Computed values

HSE06 gives Ga2MgGeN4 (space group I-42m) a calculated band gap of 3.40 eV. r2SCAN gives crystalline MoScN2 on amorphous HfO2 with 2 O/nm² between them (remark: a learned potential made the glass) a work function of the parted electrode of 4.813 eV and a unrelaxed work of separation of 3.906 J/m². r2SCAN gives wurtzite-stannite HgCu2SiSe4 (absolute temperature 300 K) a lattice thermal conductivity (a) of 1.3 W/(m K), a lattice thermal conductivity (b) of 1.1 W/(m K) and a lattice thermal conductivity (c) of 0.97 W/(m K). r²SCAN+U+rVV10 predicts that K3Tl3NiBr8 (space group R-3m) has a volume of 36.1 Å³/atom. r2SCAN gives Ga2In9Mg (space group P4/mmm) a field gradient Vzz (Ga) of 0.54 ×10²¹ V/m², a field gradient's asymmetry (Ga) of 0.00, a quadrupole coupling size (Ga) of 2.24 MHz and a highest NQR line (Ga) of 1.12 MHz. In experiments on unstrained AlAgSe2 (chalcopyrite, I-42d), the refractive index is 2.47. r2SCAN gives chalcopyrite AlAgSe2 (uniaxial ε_[001] = +2%, ε⊥ = 0) a lowest optical phonon at the zone centre (negative if imaginary) of 31.22 cm⁻¹, a mean electronic relative permittivity of 6.087 and a long-wavelength refractive index (mean over directions) of 2.467. r2SCAN predicts that AlLu3O6 (space group Cmc2_1) (remark: signs depend on the cell's orientation) has a Pockels coefficient (r33) of 1.14 pm/V, a Pockels coefficient (r23) of -0.92 pm/V, a Pockels coefficient (r51) of -0.80 pm/V, a Pockels coefficient (r13) of -0.30 pm/V and a Pockels coefficient (r42) of -0.23 pm/V. HSE06 gives VAlO4 (space group P-1) (remark: with a line 89% as strong at 700 cm⁻¹) a frequency of the strongest infrared line in HSE06 of 731 cm⁻¹. r2SCAN predicts that NbMg2LaN4 (space group Pmn2_1) (absolute temperature 300 K) has a median speed (heat carriers along the worst direction) of 2.2 km/s and a median lifetime (heat carriers along the worst direction) of 32 ps. r2SCAN predicts that the (102) surface of ZnAl2Te4 (space group I-42m) has a surface energy of 0.41 J/m2. r2SCAN predicts that Ni6YAs4 (space group P-6m2) has a field gradient Vzz (Y) of -4.44 ×10²¹ V/m² and a field gradient's asymmetry (Y) of 0.00. r2SCAN predicts that Cu4KS3 (space group P4/mmm) has a reflectance (450 nm) of 17 %, a reflectance (550 nm) of 21 %, a reflectance (633 nm) of 15 % and a reflectance (650 nm) of 13 %. r2SCAN gives AuSc6S4 (space group Cmcm) an absorption of a small sphere in water (400 to 700 nm) of 32 μm²/μm³ and an absorption of a small sphere in water (700 to 1350 nm) of 7.2 μm²/μm³. r2SCAN predicts that CsUP3O11 (space group P21/c) has an energy above hull of 0.0 meV/atom, a cohesive energy of 5.60 eV/atom, a density of 4.22 g/cm³ and a formation energy with spin-orbit coupling of -2.635 eV/atom. r2SCAN predicts that Zr6CoRh5 (space group Immm) has a largest spin moment within a sphere of 1.68 μB. HSE06 with spin–orbit coupling gives hole-type charge carriers in alpha-PbO a highest power factor over relaxation time (300 K) of 9.3 ×10¹⁰ W/(m K² s), a highest power factor over relaxation time (600 K) of 22 ×10¹⁰ W/(m K² s) and a highest power factor over relaxation time (900 K) of 35 ×10¹⁰ W/(m K² s).